According to DFT-HSE06, Nb_Zr in monoclinic zirconia (P21/c) has a (0/1+) donor level above the valence band of 3.79 eV, a (0/1+) donor level below the conduction band of 1.42 eV, a (1−/0) acceptor level above the valence band of 4.43 eV and a (1−/0) acceptor level below the conduction band of 0.77 eV.
According to DFT-HSE06, H_i in intermetallic Ba2CaBi2 (Cmc21) has a (1−/1+) transition level above the valence band of 0.47 eV and a (1−/1+) transition level below the conduction band of 0.90 eV.
According to DFT-HSE06, interstitial H in Ba2ZnMoO6 (Fm-3m) (remark: further charges may be stable) has a (0/1+) donor level above the valence band of 3.21 eV and a (0/1+) donor level below the conduction band of 0.41 eV.
According to r2SCAN with HSE06 band edges, Li_Ge in diamond-cubic germanium (remark: further charges may be stable) has a (1−/0) acceptor level above the valence band of 0.01 eV and a (1−/0) acceptor level below the conduction band of 0.75 eV.
According to DD-RSH-CAM, Si on S's site in SiS2 (P21/c) (site 4e at 0.23 0.61 0.51) (remark: further charges may be stable) has a (3+/4+) transition level above the valence band of 0.64 eV, a (3+/4+) transition level below the conduction band of 4.32 eV, a (2+/3+) triple donor level above the valence band of 0.64 eV, a (2+/3+) triple donor level below the conduction band of 4.31 eV, a (1+/2+) double donor level above the valence band of 1.33 eV and a (1+/2+) double donor level below the conduction band of 3.63 eV.
According to DFT-HSE06, Li_Zn in magnesium mercury zinc sulfide (Mg2HgZnS4) (I-42m) has a (1−/1+) transition level above the valence band of 0.85 eV and a (1−/1+) transition level below the conduction band of 1.94 eV.
According to DFT-HSE06, Cl on C's site in 4H-SiC (P63mc) has a (2+/3+) triple donor level above the valence band of 1.83 eV, a (2+/3+) triple donor level below the conduction band of 1.31 eV, a (1+/2+) double donor level above the valence band of 2.19 eV, a (1+/2+) double donor level below the conduction band of 0.95 eV, a (0/1+) donor level above the valence band of 2.52 eV and a (0/1+) donor level below the conduction band of 0.62 eV.
According to r2SCAN with HSE06 band edges, C on O's site in Na2PdP2O7 (C2/c) (site 8f at 0.11 0.22 0.01) has a (0/1+) donor level above the valence band of 1.35 eV, a (0/1+) donor level below the conduction band of 2.35 eV, a (1−/0) acceptor level above the valence band of 2.90 eV and a (1−/0) acceptor level below the conduction band of 0.80 eV.
According to DFT-HSE06, As on Al's site in Al2AsP (P-4m2) has a (1+/2+) double donor level above the valence band of 0.76 eV, a (1+/2+) double donor level below the conduction band of 1.16 eV, a (0/1+) donor level above the valence band of 1.21 eV and a (0/1+) donor level below the conduction band of 0.71 eV.
At the r2SCAN with HSE06 band edges level, N_C in Al4C2SeS (I-4) (2a position with (x, y, z) = (0, 0, 0)) shows a (0/1+) donor level above the valence band of 2.24 eV and a (0/1+) donor level below the conduction band of 0.04 eV.
According to r2SCAN with HSE06 band edges, V_F in Ba(PF6)F (P-1) (2i position, fractional coordinates 0.28, 0.59, 0.59) has a (1−/1+) transition level above the valence band of 5.21 eV and a (1−/1+) transition level below the conduction band of 3.47 eV.
At the DFT-HSE06 level, N on O's site in Cu2MgO4 (I41/a) shows a (0/1+) donor level above the valence band of 0.89 eV and a (0/1+) donor level below the conduction band of 1.23 eV.
At the DFT-HSE06 level, Te_Zr in CaZr2TeO8 (Cmmm) (remark: further charges may be stable) shows a (0/2+) transition level above the valence band of 2.04 eV and a (0/2+) transition level below the conduction band of 1.90 eV.
At the DD-RSH-CAM level, O_S in NaCl-type barium sulfide (remark: further charges may be stable) shows a (0/2+) transition level above the valence band of 1.23 eV and a (0/2+) transition level below the conduction band of 2.66 eV.
According to DFT-HSE06, Nb_W in WSb2O6 (P-1) (2i position, fractional coordinates 0.27, 0.77, -0.0) (remark: further charges may be stable) has a (1−/0) acceptor level above the valence band of 0.33 eV and a (1−/0) acceptor level below the conduction band of 2.11 eV.
At the DFT-r2SCAN level, O_N in β-silicon nitride (P63/m) (remark: the host may rearrange around O_N(-1)) shows a (1−/1+) transition level above the valence band of 3.32 eV.